Calculated properties

With r2SCAN meta-GGA, we obtain for monoclinic Ba₂Zn₃Ga (space group No. 8) a modulus of rigidity of 15.2 GPa, a Young's modulus E of 39.0 GPa, a Poisson's coefficient ν of 0.28, a calculated density of 5.31 g/cm^3 and a B of 28.8 GPa.
Calculations on tetragonal CdZnSi₂As₄ (space group No. 82) with HSE06 with spin-orbit coupling where it matters, at 300 K yield a HSE06 hole DOS mass of 0.43 m₀.
With r2SCAN meta-GGA, we obtain for the (10-14) surface of NaAgF2 (space group R-3m) a surface ionization energy of 5.65 eV.
Calculations on rhombohedral Sc₄AgGaAl₂ (space group No. 166) with r2SCAN meta-GGA yield an abs. cross section per particle volume (small sphere in water, 400–700 nm) of 16 μm²/μm³ and an abs. cross section per particle volume (small sphere in water, 700–1350 nm) of 4.5 μm²/μm³.
With r2SCAN + SOC, we obtain for negative charge carriers (e⁻) in monoclinic Sr₂ZnPN (space group No. 11) (remark: The undoped crystal's own electrons and holes change the coefficient by 10 μV/K or more up to 10¹⁸ per cm³ at 900 K, and the second set's often at heavier doping and lower temperature too. Those values hang on the gap, and on giving electrons and holes the same relaxation time. r2SCAN usually makes a gap too narrow. HSE06 gives these bands a gap of 1.69 eV) a 300 K Seebeck coefficient when doped to 1e+18 carriers per cubic centimeter of -595 μV K⁻¹, a 300 K Seebeck coefficient when doped to 1e+19 carriers per cubic centimeter of -397 μV K⁻¹, a 300 K Seebeck coefficient when doped to 1e+20 carriers per cubic centimeter of -206 μV K⁻¹ and a 300 K Seebeck coefficient when doped to 1e+21 carriers per cubic centimeter of -55 μV K⁻¹.
With HSE06 hybrid DFT, we obtain for rhombohedral PdPbF₆ (space group No. 148) (remark: doubtful: it relaxed to a cell whose proportions differ from the given one's by over 8%; without LO-TO splitting) an ω_max(Γ) of 576 1/cm.
Calculations on monoclinic In₃AsSe₃ (space group No. 8) (absolute temperature 600 K) with r2SCAN+rVV10 yield a κ_L ∥ a (within one 100 nm grain) of 0.68 W/mK, a phonon thermal conductivity in the b direction inside one 100 nm grain of 1.2 W/mK and a c-axis κ_ph within one 100 nm crystallite of 0.62 W/mK.
Calculations on cubic LaMg₂(111) grown on fluorite-type PrH₂(111) with r2SCAN+rVV10 yield a W_sep of 1.18 J/m^2, a shortest interatomic distance across the interface of 2.19 Å and a work function difference (LaMg₂ minus PrH₂) of 0.25 eV.
With r2SCAN + SOC, we obtain for holes in MgCdTe2 (space group Pmc21) a 300 K Seebeck coefficient when doped to 1e+18 carriers per cubic centimeter of 505 μV K⁻¹, a 300 K Seebeck coefficient when doped to 1e+19 carriers per cubic centimeter of 313 μV K⁻¹, a 300 K Seebeck coefficient when doped to 1e+20 carriers per cubic centimeter of 145 μV K⁻¹ and a 300 K Seebeck coefficient when doped to 1e+21 carriers per cubic centimeter of 38 μV K⁻¹.
With r2SCAN meta-GGA, we obtain for β-NbO(PO₄) (space group No. 62) a compression modulus of 150 GPa.
With r2SCAN meta-GGA, we obtain for orthorhombic MgOsO₄(311) (space group No. 65) a γ_surf of 1.08 J/m^2.
Calculations on orthorhombic CoPdPt₂O₆ (space group No. 65) with r2SCAN+U shifted to the HSE06 gap yield a long-wavelength refractive index of 2.77, an optical dielectric constant of 7.69, a refractive index at a wavelength of 589 nm of 3.02, a birefringence in the long-wavelength limit of 0.122, a birefringence Δn at 589 nm of 0.265 and a direct absorption onset at α = 1 μm⁻¹ of 2.43 eV.